DFT results

Calculations on AlInN2 (space group No. 115) with DFT-r2SCAN yield a volume of the unit cell of 51.14 Å³, a number of formula units Z of 1 and a volume per atom of 12.78 Å³.
With PET-OMAD-S (machine-learned potential), we obtain for tetragonal scheelite bismuth vanadium tetraoxide a volume of the unit cell of 301.8 Å³, a number of formula units Z of 4 and a volume per atom of 12.57 Å³.